DFT results

formula; symmetry; theory; result
rhombohedral GeSnO3; R-3; r²SCAN; volume of the unit cell (hexagonal axes, 30 atoms) 477.8 Å³
β-Co; -; EAM (force field); volume of the unit cell (4 atoms) 44.68 Å³
HgInGaSe4; I-4; HSE06+D3; "volume of the unit cell 361.6 Å³; number of atoms in the cell 14; volume per atom 25.83 Å³"
NaAlGe; F-43m; PET-OMAD-S (machine-learned potential); volume of the unit cell (Z = 4) 251.3 Å³
orthorhombic MnFe2Au; Pmma; r²SCAN; volume of the unit cell (8 atoms) 113.8 Å³
monoclinic Tl2YAuS3; C2/c; r2SCAN+rVV10; "volume of the unit cell 728.3 Å³; number of formula units Z 4"
tetragonal LiBGeSe4; I-4; DFT-LDA; "volume of the unit cell 306.4 Å³; number of atoms in the cell 14"
trigonal SrMg2N2; P-3m1; HSE; "volume of the unit cell 71.25 Å³; number of atoms in the cell 5"